ScSbTe3(001) surface (Pnma, No. 62) by RPBE => adsorption energy of H by RPBE 1.33 eV
LaMn2PN(112) surface (Cmcm, No. 63) by RPBE => adsorption energy of H by RPBE -0.96 eV
Zr4N5(310) surface (I4/m, No. 87), slab: large by RPBE => adsorption energy of H by RPBE -0.39 eV
Zr3Sn(010) surface (Cmcm, No. 63), slab: large by RPBE => adsorption energy of H by RPBE 0.14 eV
Ni2Pt9CuZn3Al (Pmmm), (011) surface by RPBE => adsorption energy of H by RPBE -0.49 eV, adsorption energy of OH by RPBE -0.01 eV, adsorption energy of H less that of OH by RPBE -0.48 eV